Calculated properties

| formula | symmetry | system | method | result | expt. |
|---|---|---|---|---|---|
| tetragonal LaOCl | P4/nmm | - | r2SCAN+D4 | density 5.42 g cm⁻³; ΔE vs. competing phases -215 meV per atom | density 5.41 g/cm³ |
| TlWF6 | No. 148 | - | r2SCAN+rVV10 | calculated direct gap E_g^dir 0.65 eV | - |
| MgZnO2 | R3m | +1.5% biaxial strain in the (0001) plane | PET-MAD-S 1.6 (machine-learned potential) | lowest zone-centre optic mode frequency (negative when imaginary) 126.3 cm-1 | - |
| Fe3GaC | No. 166 | - | r²SCAN | density 7.34 g cm⁻³; ΔE vs. competing phases 134 meV per atom; atomization energy per atom 4.86 eV/atom; D(E_F) 0.45 per eV per atom | - |
| ZrSn(BO3)2 | No. 148 | gap: G0W0 | the Bethe-Salpeter equation (on r2SCAN's bands) | BSE binding energy of the lowest singlet exciton 0.630 eV; splitting between the lowest singlet and the lowest bright exciton 0.000 meV; total oscillator strength f_tot of the first bright exciton 3.45 per nm³; oscillator strength of the first bright exciton along its strongest polarization direction 5.2 per nm³; ΔE_ST 409.1 meV | - |
| AgGaCl4 (silver tetrachlorogallate) | No. 112 | - | r2SCAN+D4 | density 3.14 g cm⁻³ | - |
| Pt5Al2B | No. 65 | - | GGA-PBE | average volume per atom 14 Å3/atom | - |
| MnSO4 (manganese sulphate) | No. 82 | - | r2SCAN+U | density 2.41 g cm⁻³; ΔE vs. competing phases 69 meV per atom | MnSO4 (α, Cmcm): density 3.47 g/cm³ (X-ray density, from lattice constants) |